Simulation summary

crystal	symmetry	system	theory	remark	result
Sn₃TeSe₂	Immm, no. 71	-	r2SCAN+rVV10	-	reflectance (λ = 450 nm) 67 %; reflectance (λ = 550 nm) 70 %; reflectance (λ = 633 nm) 64 %; reflectance (λ = 650 nm) 64 %
La5AsSe4	I4/mmm	-	r2SCAN+rVV10	-	electron occupation of the 5d subshell per lanthanum atom 2.1; electron occupation of the 4f subshell per lanthanum atom 0.2; occupied La 4f band centre relative to E_F -2.27 eV; electron occupation of the 4s subshell per arsenic atom 1.5; occupied As 4s band centre relative to E_F -10.58 eV; electron occupation of the 4p subshell per arsenic atom 3.7
2H-tungsten(IV) selenide	-	Se vacancy complexed with a substitutional O impurity at the Se site	DFT-HSE06	shallow levels aren't counted	q_max (most positive stable charge) 0 e; most negative thermodynamically stable charge state -1 e
Al₂CuAg₃	P4mm, no. 99	-	PET-OMAD-S (machine-learned potential)	-	minimum optical phonon frequency ω_min at the Γ point (imaginary modes negative) 58.84 1/cm
InNbFe₂	P4/mmm, no. 123	-	DFT-r2SCAN	-	antiferromagnetic-to-paramagnetic transition temperature 861 K; mean-field critical temperature 1110 K; magnon band width 571 meV; largest spin-wave velocity 82 km s⁻¹
CaSe (100)/Bi₂Al₄O₉ (100) interface	-	-	r2SCAN+rVV10 with HSE06 band edges	-	hole barrier from CaSe into Bi₂Al₄O₉ 0.532 eV; electron barrier from Bi₂Al₄O₉ into CaSe -0.481 eV
BaAgCuCl5	C2/c	-	r2SCAN+U+rVV10	-	plasma energy 0.52 eV; √⟨v_F²⟩ 1.12 ×10⁵ m/s; electrical resistivity times electron MFP 222 ×10⁻¹⁶ Ω m²; minimum plasma frequency 0.27 eV; highest plasma frequency ω_p in any direction 0.68 eV; resistivity scaling figure of merit ρλ for the best axis 131 ×10⁻¹⁶ Ω m²
Ag₂GeSiTe₄	Fmm2, no. 42	-	r2SCAN+rVV10	-	calculated direct gap E_g^dir 0.22 eV; calculated band gap with SOC 0.07 eV